First-principles data

[r2SCAN+rVV10] Ni2PtB3 (space group C2/m): volume of the unit cell (24 atoms) = 230.2 Å³
[LAK] SrCaAsI (space group Pmm2): volume of the unit cell (4 atoms) = 181.4 Å³
[GGA-PBEsol] Ag2Ni3 (space group R-3m): volume of the unit cell (hexagonal axes, Z = 3) = 195.1 Å³, volume per atom = 13.01 Å³
[GGA-PBE] GaP: volume of the unit cell = 167.9 Å³, number of atoms in the cell = 8
[r²SCAN] Na2AgF4 (space group P21/c): volume of the unit cell = 189.6 Å³, number of formula units Z = 2
[HISS] RbCd2BO3Cl2 (space group R32): volume of the unit cell (hexagonal axes, 27 atoms) = 687.3 Å³
[r²SCAN] Sc2Ni4ZnGa3 (space group P-4m2): volume of the unit cell (Z = 1) = 146.8 Å³
[PET-OMat-S+D3(BJ) (machine-learned potential)] SrGaAlSe4 (space group P4/nbm): volume of the unit cell = 365.9 Å³, number of formula units Z = 2